At the r2SCAN+rVV10 with HSE06 band edges level, VRh3(111)/NbBO4(110) (remark: this method failed a lab check: a barrier's change between two metals on one substrate) shows an electron barrier of 0.60 eV and a hole barrier of 3.70 eV.